Task: estimate the r2SCAN+U result for CaFeSn2O6 (space group P42/nmc).
Answer: vibrational entropy S_vib at T = 50 K 11 J/(mol K), vibrational entropy S_vib at T = 100 K 46 J/(mol K), vibrational entropy S_vib at T = 200 K 128 J/(mol K), vibrational entropy S_vib at T = 298 K 199 J/(mol K), vibrational entropy S_vib at T = 600 K 351 J/(mol K) and vibrational entropy S_vib at T = 1000 K 473 J/(mol K)

Q: What does r²SCAN give for RbGdW2O8 (space group C2/c)?
A: The vibrational entropy S_vib at T = 50 K is 24 J/(mol K), the vibrational entropy S_vib at T = 100 K is 78 J/(mol K), the vibrational entropy S_vib at T = 200 K is 180 J/(mol K), the vibrational entropy S_vib at T = 298 K is 263 J/(mol K), the vibrational entropy S_vib at T = 600 K is 440 J/(mol K) and the vibrational entropy S_vib at T = 1000 K is 586 J/(mol K).

Task: estimate the r²SCAN result for Ba3Si4P6 (space group P2_1/m).
Answer: vibrational entropy S_vib at T = 50 K 49 J/(mol K), vibrational entropy S_vib at T = 100 K 131 J/(mol K), vibrational entropy S_vib at T = 200 K 272 J/(mol K), vibrational entropy S_vib at T = 298 K 378 J/(mol K), vibrational entropy S_vib at T = 600 K 588 J/(mol K) and vibrational entropy S_vib at T = 1000 K 750 J/(mol K)

Task: estimate the r²SCAN result for BiScO4 (space group Cmmm).
Answer: vibrational entropy S_vib at T = 50 K 7.2 J/(mol K), vibrational entropy S_vib at T = 100 K 27.6 J/(mol K), vibrational entropy S_vib at T = 200 K 75.6 J/(mol K), vibrational entropy S_vib at T = 298 K 117.0 J/(mol K), vibrational entropy S_vib at T = 600 K 208.2 J/(mol K) and vibrational entropy S_vib at T = 1000 K 281.4 J/(mol K)

Q: What does r²SCAN give for YIn(AsO4)2 (space group I-4m2)?
A: The vibrational entropy S_vib at T = 50 K is 13 J/(mol K), the vibrational entropy S_vib at T = 100 K is 59 J/(mol K), the vibrational entropy S_vib at T = 200 K is 155 J/(mol K), the vibrational entropy S_vib at T = 298 K is 234 J/(mol K), the vibrational entropy S_vib at T = 600 K is 408 J/(mol K) and the vibrational entropy S_vib at T = 1000 K is 552 J/(mol K).

Task: estimate the r²SCAN result for MgCN2 (space group R-3m).
Answer: vibrational entropy S_vib at T = 50 K 1.6 J/(mol K), vibrational entropy S_vib at T = 100 K 9.2 J/(mol K), vibrational entropy S_vib at T = 200 K 33.6 J/(mol K), vibrational entropy S_vib at T = 298 K 56.4 J/(mol K), vibrational entropy S_vib at T = 600 K 107.6 J/(mol K) and vibrational entropy S_vib at T = 1000 K 152.0 J/(mol K)

Q: What does r2SCAN+U give for rutile MnF2 (space group P4_2/mnm)?
A: The vibrational entropy S_vib at T = 50 K is 6.0 J/(mol K), the vibrational entropy S_vib at T = 100 K is 21.9 J/(mol K), the vibrational entropy S_vib at T = 200 K is 54.3 J/(mol K), the vibrational entropy S_vib at T = 298 K is 79.2 J/(mol K), the vibrational entropy S_vib at T = 600 K is 127.8 J/(mol K) and the vibrational entropy S_vib at T = 1000 K is 165.3 J/(mol K).
Experimentally, MnF2 (P42/mnm) has a standard entropy of 22.05 cal/(mol K) (298.15 K, calorimetry).

Task: estimate the r²SCAN result for ScAsO3 (space group R3m).
Answer: vibrational entropy S_vib at T = 50 K 7.5 J/(mol K), vibrational entropy S_vib at T = 100 K 26.0 J/(mol K), vibrational entropy S_vib at T = 200 K 65.0 J/(mol K), vibrational entropy S_vib at T = 298 K 99.5 J/(mol K), vibrational entropy S_vib at T = 600 K 174.0 J/(mol K) and vibrational entropy S_vib at T = 1000 K 234.5 J/(mol K)

Task: estimate the r2SCAN+U+rVV10 result for CrOCl (space group Pmmn).
Answer: vibrational entropy S_vib at T = 50 K 3.9 J/(mol K), vibrational entropy S_vib at T = 100 K 14.1 J/(mol K), vibrational entropy S_vib at T = 200 K 38.4 J/(mol K), vibrational entropy S_vib at T = 298 K 59.7 J/(mol K), vibrational entropy S_vib at T = 600 K 105.6 J/(mol K) and vibrational entropy S_vib at T = 1000 K 142.2 J/(mol K)
As measured, it has a standard entropy of 68.245 J/(mol K) (298 K).

Q: What does r²SCAN give for MgS (space group R3m)?
A: The vibrational entropy S_vib at T = 50 K is 3.8 J/(mol K), the vibrational entropy S_vib at T = 100 K is 13.4 J/(mol K), the vibrational entropy S_vib at T = 200 K is 34.2 J/(mol K), the vibrational entropy S_vib at T = 298 K is 50.4 J/(mol K), the vibrational entropy S_vib at T = 600 K is 82.8 J/(mol K) and the vibrational entropy S_vib at T = 1000 K is 107.8 J/(mol K).
When MgS (Fm-3m) is measured, the standard entropy is 12.03 cal/(mol K) (298 K).

Q: What does r²SCAN give for SrTiIrO6 (space group P312)?
A: The vibrational entropy S_vib at T = 50 K is 18.9 J/(mol K), the vibrational entropy S_vib at T = 100 K is 55.8 J/(mol K), the vibrational entropy S_vib at T = 200 K is 127.8 J/(mol K), the vibrational entropy S_vib at T = 298 K is 189.9 J/(mol K), the vibrational entropy S_vib at T = 600 K is 324.0 J/(mol K) and the vibrational entropy S_vib at T = 1000 K is 433.8 J/(mol K).

Q: What does r²SCAN give for InAl2CrS6 (space group C2/c)?
A: The vibrational entropy S_vib at T = 50 K is 20 J/(mol K), the vibrational entropy S_vib at T = 100 K is 71 J/(mol K), the vibrational entropy S_vib at T = 200 K is 175 J/(mol K), the vibrational entropy S_vib at T = 298 K is 256 J/(mol K), the vibrational entropy S_vib at T = 600 K is 417 J/(mol K) and the vibrational entropy S_vib at T = 1000 K is 542 J/(mol K).

Q: What does r²SCAN give for SrLa2O4 (space group Fd-3m)?
A: The vibrational entropy S_vib at T = 50 K is 17.5 J/(mol K), the vibrational entropy S_vib at T = 100 K is 56.0 J/(mol K), the vibrational entropy S_vib at T = 200 K is 131.6 J/(mol K), the vibrational entropy S_vib at T = 298 K is 189.0 J/(mol K), the vibrational entropy S_vib at T = 600 K is 302.4 J/(mol K) and the vibrational entropy S_vib at T = 1000 K is 389.9 J/(mol K).

Q: What does r2SCAN+rVV10 give for Mn(C4H4N2)2(SeCN)2 (space group C2/m)?
A: The vibrational entropy S_vib at T = 50 K is 68 J/(mol K), the vibrational entropy S_vib at T = 100 K is 157 J/(mol K), the vibrational entropy S_vib at T = 200 K is 297 J/(mol K), the vibrational entropy S_vib at T = 298 K is 405 J/(mol K), the vibrational entropy S_vib at T = 600 K is 672 J/(mol K) and the vibrational entropy S_vib at T = 1000 K is 929 J/(mol K).

Task: estimate the r²SCAN result for CuScZrS4 (space group Imma).
Answer: vibrational entropy S_vib at T = 50 K 15.4 J/(mol K), vibrational entropy S_vib at T = 100 K 56.7 J/(mol K), vibrational entropy S_vib at T = 200 K 137.9 J/(mol K), vibrational entropy S_vib at T = 298 K 198.1 J/(mol K), vibrational entropy S_vib at T = 600 K 313.6 J/(mol K) and vibrational entropy S_vib at T = 1000 K 401.1 J/(mol K)

Task: estimate the r2SCAN+rVV10 result for ordered CdTe0.25Se0.75 (space group R3m).
Answer: vibrational entropy S_vib at T = 50 K 19.2 J/(mol K), vibrational entropy S_vib at T = 100 K 40.8 J/(mol K), vibrational entropy S_vib at T = 200 K 70.6 J/(mol K), vibrational entropy S_vib at T = 298 K 89.6 J/(mol K), vibrational entropy S_vib at T = 600 K 123.8 J/(mol K) and vibrational entropy S_vib at T = 1000 K 149.2 J/(mol K)